Formula	Symmetry	System	Method	Remark	Result	expt.
NO2OsF6	No. 65	-	r2SCAN+rVV10	-	volume per atom 12.6 Å3/atom	-
Sn4ZrS10	No. 12	nanosheet, 1 layer	EV93	-	calculated minimum direct energy gap 1.719 eV	-
Sb4GaP3As2	No. 8	on the lattice of In4GaP3As2	GGA-PBEsol	-	calculated band gap 0.00 eV	-
PaPu4O10	I4/m	-	r2SCAN meta-GGA	-	μ_0M_s 1.00 T; spin polarization at EF 100 %	-
Al15Mg2Ba2	No. 166	-	r2SCAN meta-GGA	-	volume-normalized absorption cross section of a small nanosphere in water (400–700 nm) 7.7 μm²/μm³; volume-normalized absorption cross section of a small nanosphere in water (700–1350 nm) 2.2 μm²/μm³	-
AlPd2HfSr	No. 119	-	MACE-MPA-0 (machine-learned potential)	-	volume per atom 21.9 Å3/atom	-
FeMo2Nb3	No. 65	-	r2SCAN meta-GGA	-	μ_Fe 2.28 Bohr magnetons	-
Pu2AgK3Se6	No. 12	-	r2SCAN+rVV10	-	mean Bader atomic volume of potassium 21.2 Å3; mean Bader atomic volume of silver 21.2 Å3; mean Bader atomic volume of plutonium 20.1 Å3; mean Bader atomic volume of selenium 36.0 Å3	-
Al2Ca2O5	No. 69	-	r2SCAN meta-GGA	-	second-order elastic constant C44 103 GPa; second-order elastic constant C55 106 GPa; second-order elastic constant C66 70.3 GPa	-
MgBaO2	No. 63	-	HSE06 hybrid DFT	-	calculated minimum vertical gap between the valence and conduction bands 4.82 eV; calculated band gap with SOC 4.67 eV	-
BaSi2O5	No. 15	-	r2SCAN meta-GGA	-	calculated minimum vertical gap between the valence and conduction bands 5.47 eV	-
Y2SrTe4	No. 10	-	r2SCAN+rVV10 shifted to the HSE06 gap	-	calculated absorption onset relative to the band gap 1.19 eV; direct absorption onset at α = 10 μm⁻¹ 2.65 eV; direct-transition absorption coefficient α(589 nm) 0.11 per μm; limiting efficiency of a 0.5-micrometre-thick solar cell based on the direct absorption spectrum 7.2 %	-
Nd2Te3	No. 62	at 300 K	r2SCAN+rVV10	-	frequency below which phonons contribute 50% of κL in 100 nm grains 51 cm-1; frequency below which phonons contribute 90% of κL in 100 nm grains 113 cm-1	-
In7GaP2As6	Pmm2	-1% biaxial strain in the (001) plane	HSE06 hybrid DFT	-	calculated minimum direct energy gap 0.708 eV	-
zinc-blende MgSe	No. 216	-	HSE06 hybrid DFT	-	calculated band gap 3.62 eV	band gap = 4.05 eV (zinc blende, 300 K)
ZnAgBaGe2	No. 119	-	r2SCAN meta-GGA	-	size of the Ge NMR quadrupolar coupling CQ 28.2 MHz; max. NQR freq. (Ge) 4.62 MHz	-
Ga2ZnSeS3	No. 1	(2 0 1) surface plane, Ga2ZnSeS3-terminated, with Ga2ZnSeS3 beneath, from the bulk band edges	r2SCAN meta-GGA	-	surface IP 6.60 eV	-
K2Mg3SnP4	C222	-	GGA-PBEsol	-	modulus of rigidity (Hill average) 10.91 GPa; E_VRH 28.61 GPa; Poisson's ratio (Hill) 0.312; longitudinal sound velocity vl (polycrystalline) 3.921 km/s; S-wave velocity of the polycrystalline material 2.050 km/s	-
AlInAs2(100) [zincblende (110)]/silver indium selenide (110) interface	-	-	r2SCAN+rVV10	not checked against measurements	valence band offset of AlInAs2 with respect to AgInSe2 0.25 eV; conduction band offset of AlInAs2 with respect to AgInSe2 1.03 eV	-
CuPd3O8	C2/m	-	r2SCAN+rVV10	-	energy of exfoliation 25.9 meV/Å^2; exfoliation energy per atom 68 meV per atom; exfoliation energy from a more stable stacking 26.8 meV/Å^2; ionization potential of the 2D sheet 7.81 eV	-
DyOF	No. 166	at 600 K	r2SCAN meta-GGA	-	lattice contribution to the thermal conductivity along a within one grain of size 100 nm 3.2 W/mK; lattice thermal conductivity along the b axis within a single 100 nm grain 3.2 W/mK; phonon thermal conductivity in the c direction inside one 100 nm grain 2.2 W/mK	-
AlCu3Ti2	No. 194	-	HSE06 hybrid DFT	-	net magnetic moment μ 0.55 μB per atom	-
AuPt6Rh	No. 123	-	r2SCAN meta-GGA	-	bulk elastic modulus 246 GPa	-
SnZnK2Se4	No. 121	-	r2SCAN+rVV10	-	electric field gradient Vzz at K 2.17 ×10²¹ V/m²; asymmetry parameter η of the K EFG tensor 0.13; size of the K NMR quadrupolar coupling CQ 3.17 MHz; max. NQR freq. (K) 1.59 MHz; electric field gradient Vzz at Zn -1.43 ×10²¹ V/m²; asymmetry parameter η of the Zn EFG tensor 0.00	-